Simulation summary

vdW-DF-cx predicts that Pd$_{3}$Al$_{2}$ (I4/mmm) has a calculated VBM–CBM gap of 0.00 eV.